{"compound": "MgZn2As2", "space_group": "P-3m1", "method": "SevenNet-l3i5 (machine-learned potential)", "unit cell volume [Å³]": 99.38, "number of formula units Z": 1, "volume per atom [Å³]": 19.88}
{"compound": "Nb2MoIr", "space_group": "Fm-3m", "method": "DFT (LDA)", "unit cell volume [Å³]": 250.3, "number of atoms in the cell": 16, "volume per atom [Å³]": 15.64}